DFT results

crystal, symmetry, functional, E above hull [meV atom⁻¹], cohesive energy of the solid [eV atom⁻¹], electronic DOS g(EF) [per eV per atom], unenhanced Sommerfeld coefficient γ [mJ/(mol K²)], crystal density [g/cm³], formation energy per atom including spin-orbit coupling [eV atom⁻¹]
GdNiSn, "Pnma, no. 62", r2SCAN, 0.0, 4.63, 0.63, 4.47, 8.97, -0.655